Calculated properties

Compound, Symmetry, Theory, Peak p-type ZT at 900 K with the lattice thermal conductivity scaled from 300 K
calcium aluminum arsenide (Ca₃Al₂As₄), "C2/c, monoclinic", "derived from AMSET without the carriers' screening of phonons (r2SCAN's bands fitted to HSE06's, with spin-orbit coupling), and from the phonons' Boltzmann equation (r2SCAN)", 0.41